Calculated properties

crystal, space group, system, functional, binding energy (positive if they attract) (Hf_In(+1) + v_In(-3) → Hf_In–v_In(-2)) [eV]
bixbyite In2O3, Ia-3, Hf on In's site next to a vacancy of In, PBE0, 1.50